## Cu$_2$B$_2$S$_3$Se (space group #5)
DFT-PBEsol results
cell volume V (16 atoms): 230.4 Å³